Calculated properties

Within r2SCAN+rVV10, a film of fcc Cu(111) on hexagonal Hf5Si3(0001) is found to have an interfacial work of separation of 3.52 J m⁻², a smallest cross-interface atomic separation of 2.29 angstrom and a CPD of 1.62 eV.

Pnnm FeP2(010) on Pm-3m CsPbF3(110) was studied in r2SCAN+rVV10, where its interfacial work of separation equals 0.53 J m⁻², its smallest cross-interface atomic separation equals 2.03 angstrom and its interfacial dipole energy equals 1.77 eV.

Within r2SCAN+rVV10, a film of cubic SrF2(110) on orthorhombic As2O5(100) is found to have an interfacial work of separation of 0.18 J m⁻², a smallest cross-interface atomic separation of 1.46 angstrom and an interfacial dipole energy of -1.74 eV.

Within r2SCAN+rVV10, a film of cubic Fe(110) on L12 ThRh3(110) is found to have an interfacial work of separation of 4.77 J m⁻², a smallest cross-interface atomic separation of 2.44 angstrom and a CPD of 0.62 eV.

Within r2SCAN+rVV10, a film of MAX-phase Ti2AlN(0001) on monoclinic LaNbO4(22-1) (remark: this method failed a lab check: work of separation) is found to have an interfacial work of separation of 2.60 J m⁻².

Within r2SCAN+rVV10, a film of SiO2(100) (P41212) on hexagonal CdSe(11-20) is found to have an interfacial work of separation of 1.04 J m⁻², a smallest cross-interface atomic separation of 2.15 angstrom and an interfacial dipole energy of 2.46 eV.

Within r2SCAN+rVV10, a film of orthorhombic BaSi2O5(100) on cubic BaO(100) is found to have an interfacial work of separation of 0.55 J m⁻², a smallest cross-interface atomic separation of 2.57 angstrom and an interfacial dipole energy of -0.18 eV.

Within r2SCAN+rVV10, a film of tetragonal CdZnTe2(100) [zincblende (110)] on orthorhombic Sc2S3(001) is found to have an interfacial work of separation of 0.36 J m⁻², a smallest cross-interface atomic separation of 2.60 angstrom and an interfacial dipole energy of 0.13 eV.

a film of β-W(100) on cubic SrTe(100) was studied in r2SCAN+rVV10 (remark: this method failed a lab check: work of separation), where its interfacial work of separation equals 1.45 J m⁻².

Within r2SCAN+rVV10, a film of cubic KCl(100) on orthorhombic CsO(010) is found to have an interfacial work of separation of 0.371 J m⁻², a smallest cross-interface atomic separation of 2.51 angstrom and an interfacial dipole energy of 0.317 eV.

Within r2SCAN+rVV10, a film of cubic Ir(100) on tetragonal HfH2(101) is found to have an interfacial work of separation of 4.93 J m⁻², a smallest cross-interface atomic separation of 2.64 angstrom and a CPD of 1.96 eV.

I4/mmm Hf3Te2(001) on Pbcm TlF(100) was studied in r2SCAN+rVV10 (remark: this method failed a lab check: work of separation), where its interfacial work of separation equals 0.39 J m⁻².

Ag(001) bonded to Sr-terminated SrVO3(001) was studied in r2SCAN+rVV10, where its interfacial work of separation equals 0.88 J m⁻², its interfacial work of adhesion (bounded above by 2γ of the metal) equals 0.88 J m⁻² and its contact angle θ equals 109 °.

P63mc AlN(11-20) on F-43m GaP(110) was studied in r2SCAN+rVV10, where its interfacial work of separation equals 1.18 J m⁻², its smallest cross-interface atomic separation equals 1.82 angstrom and its interfacial dipole energy equals -1.00 eV.

F-43m TaRuSb(110) on Fd-3m La2Zr2O7(110) was studied in r2SCAN+rVV10, where its interfacial work of separation equals 1.20 J m⁻², its smallest cross-interface atomic separation equals 1.92 angstrom and its interfacial dipole energy equals 1.52 eV.

a film of cubic NaF(100) on cubic Tl2PtCl6(100) was studied in r2SCAN+rVV10, where its interfacial work of separation equals 0.157 J m⁻², its smallest cross-interface atomic separation equals 2.95 angstrom and its interfacial dipole energy equals -0.0511 eV.

a film of hexagonal Re(0001) on pyrochlore Lu2Sn2O7(110) was studied in r2SCAN+rVV10 (remark: this method failed a lab check: work of separation), where its interfacial work of separation equals 1.44 J m⁻².

Within r2SCAN+rVV10, Ga(010) on BaO-ended BaZrO3(001) (cubic perovskite structure) (remark: this method failed a lab check: a work of adhesion's change between two substrates) is found to have an interfacial work of separation of 1.19 J m⁻², an interfacial work of adhesion (bounded above by 2γ of the metal) of 1.19 J m⁻² and a contact angle θ of 96 °.

a film of rhombohedral RbNdO2(10-14) on cubic GaAs(110) was studied in r2SCAN+rVV10, where its interfacial work of separation equals 0.574 J m⁻², its smallest cross-interface atomic separation equals 1.83 angstrom and its interfacial dipole energy equals -2.06 eV.

Within r2SCAN+rVV10, a film of TiSi2-type RuAl2(001) on cubic BP(110) is found to have an interfacial work of separation of 2.30 J m⁻², a smallest cross-interface atomic separation of 2.23 angstrom and an interfacial dipole energy of -0.56 eV.

Within r2SCAN+rVV10, a film of C49 ZrSi2(010) on monoclinic As2Te3(201) (remark: this method failed a lab check: work of separation) is found to have an interfacial work of separation of 2.36 J m⁻².

Within r2SCAN+rVV10, a film of TiSi2(010) (Cmcm) on tetragonal SnF4(001) (remark: this method failed a lab check: work of separation) is found to have an interfacial work of separation of 2.15 J m⁻².

Fm-3m YSb(100) on R-3m PtCoO2(11-20) was studied in r2SCAN+rVV10, where its interfacial work of separation equals 2.07 J m⁻², its smallest cross-interface atomic separation equals 2.20 angstrom and its CPD equals -0.798 eV.

Pmmn Cu3Ge(001) on Pm-3m Ti3InN(100) was studied in r2SCAN+rVV10, where its interfacial work of separation equals 2.80 J m⁻², its smallest cross-interface atomic separation equals 2.50 angstrom and its CPD equals 1.05 eV.

Within r2SCAN+rVV10, a film of monoclinic Ga2O3(100) on monoclinic Y2GeO5(10-1) is found to have an interfacial work of separation of 0.83 J m⁻², a smallest cross-interface atomic separation of 1.95 angstrom and an interfacial dipole energy of 0.03 eV.

Within r2SCAN+rVV10, Pm-3m YPt3(100) on Pm-3m BaSnO3(100) (remark: this method failed a lab check: work of separation) is found to have an interfacial work of separation of 3.21 J m⁻².

a film of rhombohedral KErTe2(10-14) on cubic Si(110), coincidence cell 3 was studied in r2SCAN+rVV10, where its interfacial work of separation equals 0.709 J m⁻², its smallest cross-interface atomic separation equals 2.66 angstrom and its interfacial dipole energy equals -1.76 eV.

Within r2SCAN+rVV10, Pnna BiNbO4(010) on Pnma NdBO3(011) is found to have an interfacial work of separation of 1.72 J m⁻², a smallest cross-interface atomic separation of 2.39 angstrom and an interfacial dipole energy of 0.62 eV.

a film of cubic Yb(110) on tetragonal ZnGeP2(110) was studied in r2SCAN+rVV10 (remark: this method failed a lab check: work of separation), where its interfacial work of separation equals 2.56 J m⁻².

a film of tetragonal CdSiAs2(110) on orthorhombic BaTiO3(010) was studied in r2SCAN+rVV10, where its interfacial work of separation equals 1.19 J m⁻², its smallest cross-interface atomic separation equals 1.69 angstrom and its interfacial dipole energy equals 1.66 eV.

a film of cubic TiRu(111) on hexagonal Na3P(0001) was studied in r2SCAN+rVV10 (remark: this method failed a lab check: work of separation), where its interfacial work of separation equals 1.76 J m⁻².

a film of tetragonal ZrO2(001) on cubic ZnSe(100) was studied in r2SCAN+rVV10, where its interfacial work of separation equals 0.431 J m⁻², its smallest cross-interface atomic separation equals 2.04 angstrom and its interfacial dipole energy equals -0.787 eV.